r²SCAN+rVV10 gives α-molybdenum(IV) telluride a density of 7.57 g/cm³, an energy above competing phases of -79 meV/atom and a cohesive energy of 3.98 eV/atom. As measured, it has a density of 7.7 g/cm³ (hexagonal, 298 K) and a cohesive energy of 4.05 eV per atom (heats of formation).